Computed values

Li2BiNpSe4 (space group P2/m); r2SCAN; electron density-of-states effective mass 0.40 m0; N_c at 300 K 6.3e+18 per cm³; energy separation to the next conduction band of the same spin 0.45 eV; ΔE from CBM to opposite-spin CBM 0.06 eV; valence-band hole effective mass 0.61 m0; hole DOS mass m_dh 1.6 m0
C18H28CoN14O2S2 (space group P-1); r2SCAN+rVV10; per-atom electron population of the occupied N(2p) states 3.1; occupied N 2p band center relative to the valence band maximum -5.17 eV; per-atom electron population of the occupied H(1s) states 0.6; occupied H 1s band center relative to the valence band maximum -6.85 eV; per-atom electron population of the occupied S(3p) states 4.4; occupied S 3p band center relative to the valence band maximum -2.58 eV
Y2Zn (space group Pnma); r2SCAN; ε_2 at 0.5 eV excluding the intraband (Drude) term 50; ε_2 at 0.75 eV excluding the intraband (Drude) term 50; ε_2 at 1 eV excluding the intraband (Drude) term 40; ε_2 at 1.25 eV excluding the intraband (Drude) term 29; ε_2 at 1.5 eV excluding the intraband (Drude) term 29; ε_2 at 2 eV excluding the intraband (Drude) term 17
CNb2Zn (space group P6_3/mmc); LDA; N(E) within ~0.2 eV of E_F 0.388 states/eV per atom